DFT results

r²SCAN+rVV10 run on CsRbAuAs (space group #11) finished: formation energy from the elements = -0.60 eV per atom
r²SCAN+U run on La2FeSbO7 (space group Imma), at 600 K finished: κ_L = 1.7 W/m·K, κ_lat without phonon-isotope scattering = 1.7 W/m·K, lattice contribution to the thermal conductivity with 100 nm grains = 1.6 W/m·K, lattice contribution to the thermal diffusivity = 0.59 mm²/s, isochoric heat capacity per unit volume = 2.89 MJ/(m³ K), heat-capacity-weighted relative anharmonic linewidth (% of phonon frequency) = 7.8
r2SCAN meta-GGA run on Pd2Pt6B (space group #225) finished: C11 = 276 GPa, C12 = 215 GPa, C44 = 31.7 GPa
r2SCAN meta-GGA run on AuIn2 (space group #225) finished: calculated E_g^SOC = 0.00 eV [measured: band gap = 0 eV (a metal, no gap)]